Computed values

Calculations on Mg3CdS4 (P-43m, No. 215) with PET-MAD-S 1.6 (machine-learned potential) yield a volume of the conventional unit cell of 186.5 Å³ and a number of formula units Z of 1.
With DFT (LDA), we obtain for TiGeO4 (F-43m) a unit cell volume (24 atoms) of 524.5 Å³ and a volume per atom of 21.85 Å³.